Calculations on Zr$_3$TiC$_4$ (space group Pm-3m) with DFT (PBEsol) yield a unit cell volume of 96.93 Å³, a number of formula units Z of 1 and a volume per atom of 12.12 Å³.
With DFT (PBEsol), we obtain for SrCaTi$_2$O$_6$ (space group I-42m) a unit cell volume of 228.9 Å³, a number of formula units Z of 2 and a volume per atom of 11.45 Å³.
With r2SCAN+rVV10, we obtain for PtNi$_3$Si$_4$ (space group P2$_1$/m) a unit cell volume of 202.0 Å³, a number of formula units Z of 2 and a volume per atom of 12.63 Å³.
With r2SCAN meta-GGA, we obtain for Mg$_2$Rh$_2$B (space group Cmce) a unit cell volume (Z = 4) of 279.4 Å³.
With r2SCAN meta-GGA, we obtain for SrPtZn$_4$ (space group P-6m2) a unit cell volume (6 atoms) of 109.7 Å³.
With WC, we obtain for Hf$_3$Nb$_3$Au$_2$ (space group R32) a unit cell volume (hexagonal axes) of 445.5 Å³, a number of atoms in the cell of 24 and a volume per atom of 18.56 Å³.
Calculations on trigonal Ag₂Br₆Th (space group P-31m, #162) with BEEF-vdW yield a unit cell volume (Z = 1) of 310.2 Å³.
Calculations on Zr$_3$Ti$_3$Al$_2$Si (space group P-62m) with HISS yield a unit cell volume of 165.2 Å³ and a number of atoms in the cell of 9.
With r2SCAN meta-GGA, we obtain for Cu$_3$TaS$_3$Te (space group R3m) a unit cell volume (hexagonal axes) of 528.8 Å³ and a number of formula units Z of 3.
With r2SCAN meta-GGA, we obtain for Sc$_2$Pt$_2$Al (space group P4/mbm) a unit cell volume (Z = 2) of 182.4 Å³.
With rev-vdW-DF2, we obtain for KInI$_2$ (space group P4/mmm) a unit cell volume (Z = 1) of 149.4 Å³.
Calculations on IrCuAl2 (space group P4/mmm) with r2SCAN+rVV10 yield a unit cell volume (4 atoms) of 52.36 Å³.
Calculations on MgHgZnCdS$_4$ (space group Pm) with MACE-MPA-0 (machine-learned potential) yield a unit cell volume of 385.0 Å³ and a number of formula units Z of 2.
Calculations on Na$_2$Fe(CO$_3$)$_2$ (space group P-1) with r2SCAN+U yield a unit cell volume of 117.0 Å³, a number of atoms in the cell of 11 and a volume per atom of 10.64 Å³.
Calculations on WGe (space group P4/nmm) with r2SCAN meta-GGA yield a unit cell volume (Z = 2) of 60.84 Å³ and a volume per atom of 15.21 Å³.
With MACE-MPA-0 (machine-learned potential), we obtain for LaPd$_2$Al$_3$ (space group P6/mmm) a unit cell volume (Z = 1) of 114.2 Å³.